Simulation summary

Task: estimate the r2SCAN+rVV10 with HSE06 band edges result for a carbon-on-arsenic substitution (C_As) in Ag₃As₂K₃ in #166 (in the growth that favours it most).
Answer: formation energy with Fermi level at valence band top (charge +2) 4.24 eV, formation energy with Fermi level at valence band top (charge +1) 3.71 eV, formation energy with Fermi level at valence band top (charge 0) 4.01 eV and formation energy with Fermi level at valence band top (charge -1) 5.06 eV

Q: What does r2SCAN with HSE06 band edges give for a vacancy on the oxygen sublattice (V_O) in O₄Sc₂Sr in #62 (site 4c at 0.07 0.25 0.57, in the growth that favours it most) (remark: further charges may be stable)?
A: The formation energy with Fermi level at valence band top (charge +2) is -6.33 eV, the formation energy with Fermi level at valence band top (charge +1) is -3.26 eV and the formation energy with Fermi level at valence band top (charge 0) is 0.81 eV.

Q: What does r2SCAN with HSE06 band edges give for hydrogen in an interstitial position (Hᵢ) in zircon O₄ScV (in the growth that favours it most) (remark: further charges may be stable)?
A: The formation energy with Fermi level at valence band top (charge +1) is -1.99 eV, the formation energy with Fermi level at valence band top (charge 0) is 1.17 eV and the formation energy with Fermi level at valence band top (charge -1) is 6.10 eV.

Q: What does r2SCAN with HSE06 band edges give for F on O's site in BaSm2PtO5 in P4/mbm (site 2b at 0 0 0.5, in the growth that favours it most)?
A: The formation energy with Fermi level at valence band top (charge +1) is -0.99 eV, the formation energy with Fermi level at valence band top (charge 0) is 1.96 eV and the formation energy with Fermi level at valence band top (charge -1) is 5.79 eV.

Task: estimate the r2SCAN+rVV10 with HSE06 band edges result for a bromine-on-tellurium substitution (Br_Te) in Al₂Te₅ in #12 (site 4i at 0.41 0 0.12, in the growth that favours it most) (remark: further charges may be stable).
Answer: formation energy with Fermi level at valence band top (charge +1) -0.13 eV and formation energy with Fermi level at valence band top (charge -1) 1.94 eV

Task: estimate the r2SCAN with HSE06 band edges result for a cobalt-on-copper substitution (Co_Cu) in AgAl₂CuSe₄ in #121 (in the growth that favours it most) (remark: further charges may be stable).
Answer: formation energy with Fermi level at valence band top (charge +1) -0.50 eV and formation energy with Fermi level at valence band top (charge 0) 0.46 eV

Task: estimate the r2SCAN+rVV10 with HSE06 band edges result for a germanium-on-palladium antisite defect (Ge_Pd) in GePdS₃ in #12 (in the growth that favours it most) (remark: further charges may be stable).
Answer: formation energy with Fermi level at valence band top (charge +2) -0.34 eV, formation energy with Fermi level at valence band top (charge +1) -0.26 eV and formation energy with Fermi level at valence band top (charge 0) 0.60 eV

Task: estimate the r2SCAN+rVV10 with HSE06 band edges result for a vacancy on the hydrogen sublattice (V_H) in C₂H₉BKN in #14 (site 4e at 0.1 0.54 0.23, in equilibrium with the phases into which the crystal would decompose) (remark: further charges may be stable).
Answer: formation energy with Fermi level at valence band top (charge +1) -0.98 eV, formation energy with Fermi level at valence band top (charge 0) 1.45 eV and formation energy with Fermi level at valence band top (charge -1) 5.91 eV

Task: estimate the r2SCAN+rVV10 with HSE06 band edges result for N on S's site in Cd4Se3S in Pmn21 (in the growth that favours it most) (remark: further charges may be stable).
Answer: formation energy with Fermi level at valence band top (charge 0) 3.27 eV and formation energy with Fermi level at valence band top (charge -1) 3.72 eV

Q: What does r2SCAN with HSE06 band edges give for Ca on Ge's site in CaGeSiO5 in C2/c (in the growth that favours it most)?
A: The formation energy with Fermi level at valence band top (charge -1) is 6.54 eV and the formation energy with Fermi level at valence band top (charge -2) is 8.86 eV.

Task: estimate the r2SCAN+rVV10 with HSE06 band edges result for a vacancy on the selenium sublattice (V_Se) in Ga₂Se₂Te in #109 (in the growth that favours it most).
Answer: formation energy with Fermi level at valence band top (charge +2) 1.02 eV, formation energy with Fermi level at valence band top (charge +1) 2.23 eV, formation energy with Fermi level at valence band top (charge 0) 1.62 eV, formation energy with Fermi level at valence band top (charge -1) 3.27 eV and formation energy with Fermi level at valence band top (charge -2) 4.99 eV

Task: estimate the r2SCAN with HSE06 band edges result for interstitial H in Ba(PF6)F in P-1 (in the growth that favours it most).
Answer: formation energy with Fermi level at valence band top (charge +1) -2.98 eV, formation energy with Fermi level at valence band top (charge 0) 2.96 eV and formation energy with Fermi level at valence band top (charge -1) 8.11 eV